formula	space group	theory	maximum long-time d-shell magnetic moment in the paramagnetic phase [μ_B]	instantaneous d-shell moment (maximum over sites) [μ_B]	quasiparticle mass renormalization
hexagonal Ni$_{3}$Pb	P6$_{3}$/mmc	PBEsol+DMFT	0.107	0.988	1.628